{"compound": "RbNa₂P", "space_group": "Pmmn", "method": "HSE06 hybrid DFT", "unit-cell volume [Å³]": 239.6, "number of atoms in the cell": 8, "volume per atom [Å³]": 29.95}
{"compound": "Zr₂Cu₃Ga", "space_group": "R3̄m", "method": "r2SCAN meta-GGA", "unit-cell volume (hexagonal axes, 18 atoms) [Å³]": 280.2, "volume per atom [Å³]": 15.57}
{"compound": "BeZn₂STeSe", "space_group": "C2", "method": "r2SCAN meta-GGA", "unit-cell volume (24 atoms) [Å³]": 516.6}
{"compound": "AlSiP₃", "space_group": "Pnma", "method": "r2SCAN meta-GGA", "unit-cell volume (20 atoms) [Å³]": 356.0}
{"compound": "Sc₃SbS₃", "space_group": "I4₁32", "method": "r2SCAN meta-GGA", "unit-cell volume [Å³]": 1291, "number of atoms in the cell": 56}
{"compound": "Li₄Fe₃RuO₈", "space_group": "Pm", "method": "r²SCAN+U", "unit-cell volume [Å³]": 144.2, "number of atoms in the cell": 16, "volume per atom [Å³]": 9.010}
{"compound": "Ta₂Sb₅S₁₂", "space_group": "C2/m", "method": "r²SCAN+rVV10", "unit-cell volume (Z = 2) [Å³]": 895.7}
{"compound": "NbMoS₄", "space_group": "P2/m", "method": "GFN1-xTB (tight binding)", "unit-cell volume (6 atoms) [Å³]": 102.2}